First-principles data

La1 Mg4 in I4/m
functional: MS1
unit cell volume (10 atoms): 263.0 Å³

Ag1 Au2 In2 Ni1 in P-4m2
functional: PET-OMat-S (machine-learned potential)
volume of the conventional unit cell (Z = 1): 127.1 Å³

C1 N1 Ta1 Ti1 in P4/mmm
functional: WC
unit-cell volume (4 atoms): 41.21 Å³
volume per atom: 10.30 Å³

Cu1 Fe1 Ni1 S4 in C2/m
functional: r2SCAN+rVV10
volume of the unit cell (Z = 8): 966.0 Å³
volume per atom: 17.25 Å³

SrTiO3 in R3m
functional: GGA-PBEsol
conventional cell volume (hexagonal axes): 177.7 Å³
number of atoms in the cell: 15

InGa2Y3N6 in Amm2
functional: r²SCAN
unit cell volume: 358.8 Å³
number of formula units Z: 2

Al2 La1 Lu1 O6 in P-3m1
functional: r²SCAN
unit cell volume (10 atoms): 123.8 Å³

Ca1 Cu4 Ge4 La1 in C2/m
functional: PET-OMAD-S (machine-learned potential)
unit cell volume: 345.0 Å³
number of formula units Z: 2
volume per atom: 17.25 Å³